Calculated properties

When TaRh2 (Cmmm) (+1.5% biaxial strain in the (100) plane) is calculated with BEEF-vdW, the density of states within about 0.2 eV of the Fermi energy is 0.541 states/eV per atom. We ran WC on double perovskite Sr2AlTaO6 (Fm-3m) and found that its calculated Eg (direct) is 3.621 eV. When luzonite-type InGa₃P₄ (P4̄3m) is calculated with DFT-r2SCAN, the electron Fröhlich parameter αe is 0.143, the electron-polaron binding energy Eb is 6.6 meV, the m*_pol (electron) is 0.17 m_e, the hole–LO-phonon Fröhlich coupling αh is 0.251, the polaron binding energy for holes is 12 meV and the polaron effective mass mp* (holes) is 0.52 m_e. We ran DFT-HSE06 on C1 Ge4 Sn1 (I4̄m2) and found that its wavenumber of the lowest-lying optical phonon at the Brillouin zone centre (negative if imaginary) is 58.71 cm⁻¹.